Computed values

Formula & Symmetry & Method & Entropy at 298.15 K [J/(mol K)] \\
\hline
Hf2S & P-3m1 & r²SCAN & 99.09 \\